Simulation summary

According to HSE06, Na2AgNpSe4 (#10) has a calculated band gap in one spin channel of 2.75 eV.

At the HSE06 level, Li3SrFeN3 (#148) shows a calculated band gap in one spin channel of 3.08 eV.